DFT results

At the r²SCAN level, SrCu2As2 (I4/mmm) shows a conventional cell volume of 189.1 Å³ and a number of formula units Z of 2.
At the PBEsol level, K2N2F (C2/m) (remark: doubtful: two programs disagree under PBEsol) shows a unit cell volume (Z = 2) of 181.0 Å³.
According to PBEsol, CaGe2O5 (P-1) has a unit cell volume of 182.1 Å³, a number of atoms in the cell of 16 and a volume per atom of 11.38 Å³.
At the r2SCAN+D3(BJ) level, epsilon-InSe (P-6m2) shows a cell volume (8 atoms) of 236.7 Å³.
According to r²SCAN, In3S5 (C2) has a unit cell volume (Z = 4) of 813.4 Å³.
According to r²SCAN, BeH2 (P-4m2) has a conventional cell volume (3 atoms) of 24.27 Å³.
At the vdW-DF-cx level, Cs2Y2Hg2SeS5 (Amm2) shows a unit cell volume of 676.8 Å³ and a number of formula units Z of 2.
According to SCAN, cubic BaTiO3 (Pm-3m) has a conventional cell volume (Z = 1) of 64.22 Å³.
According to r2SCAN+rVV10, CuMg(OH)2F2 (Fdd2) has a unit-cell volume (64 atoms) of 549.1 Å³ and a volume per atom of 8.580 Å³.
At the SevenNet-0 (machine-learned potential) level, Ba2MgAu6Si (R-3m) shows a conventional cell volume (hexagonal axes, Z = 3) of 766.9 Å³.
At the PBEsol level, Fr4Mg2TeSe3 (Cm) shows a unit cell volume (20 atoms) of 790.4 Å³.
According to r²SCAN, TiV6Ge (Pm-3) has a unit cell volume of 109.8 Å³ and a number of atoms in the cell of 8.